Calculated properties

Crystal & Space group & Case & Method & Sommerfeld coefficient [mJ/(mol K²)] \\
\hline
palladium lead iodide (PdPbI6) & R-3m & +1.5% (0001) biaxial strain, out-of-plane dimension fixed & PBEsol+DMFT & 6.080 \\
Hf-Fe-Al compound HfFe4Al8 & I4/mmm & at p = 5 GPa & PBEsol+DMFT & 133.1 \\
W-Ni-Al compound WNi4Al3 & I4/mmm & - & PBEsol+DMFT & 11.632 \\
titanium zinc oxide (Ti3Zn2O) & - & (001)-oriented slab, slab thickness of about 8 Å, indexed in the ordered cell, Ti atoms nearest the surface replaced with Zr & PBEsol+DMFT & 14.484 \\
titanium tantalum germanide (TiTaGe) & I4/mmm & - & PBEsol+DMFT & 4.254 \\
silver nickel iodide (AgNiI4) & C2 & - & PBEsol+DMFT & 25.524 \\
Ir-Co-Pt compound IrCo2Pt & R-3m & (11-20) face, 5.3 Å thick film & PBEsol+DMFT & 83.52 \\
MgLa3Mn & Pm-3m & - & PBEsol+DMFT & 16.500 \\
titanium ruthenium arsenide (TiRuAs) & P-62m & - & PBEsol+DMFT & 8.634 \\
Ru4LiGaGe2 & P4/mmm & - & PBEsol+DMFT & 19.472 \\
vanadium tantalum germanide (VTaGe) & P-62m & - & PBEsol+DMFT & 17.616 \\
Ta-Co-Al compound TaCo2Al5 & I4/mmm & - & PBEsol+DMFT & 3.240 \\
strontium nickel copper silicide (SrNiCuSi) & R3m & - & PBEsol+DMFT & 4.956 \\
manganese nitride (Mn6N) & P-31m & under biaxial strain of +0.8% in the (0001) plane & PBEsol+DMFT & 30.737 \\
titanium vanadium silicide (TiVSi) & P4/nmm & - & PBEsol+DMFT & 5.220 \\
Co2NiCu3Zn3Al3 & Cmm2 & - & PBEsol+DMFT & 21.34 \\
Pd-Au-Sn compound PdAu3Sn6 & P3m1 & - & PBEsol+DMFT & 8.95 \\
bismuth nickel oxide (BiNiO3) & R3m & - & PBEsol+DMFT & 8.855 \\
ruthenium bismuth oxide (RuBi2O6) & C2/m & - & PBEsol+DMFT & 6.075 \\
Hf-Zr-Ag compound HfZrAg2 & - & (110)-oriented slab, roughly 7 Å in thickness, outermost Zr sites occupied by Nb & PBEsol+DMFT & 9.204 \\
RuNi5 & Cmmm & - & PBEsol+DMFT & 32.916 \\
Ti3VTe8 & R-3m & - & PBEsol+DMFT & 40.00 \\
Co4Ru3Ni & P-4m2 & - & PBEsol+DMFT & 60.168 \\
Co-Ga compound Co3Ga2 & P4/mmm & - & PBEsol+DMFT & 32.225 \\